DFT results

Task: estimate the a search for hops corrected in HSE06 (with a learned potential, which alone relaxed some or all structures) result for YMn₂O₅ (yttrium manganese oxide) [Pbam].
Answer: O vacancy migration barrier for 3D diffusion (HSE06) 1.89 eV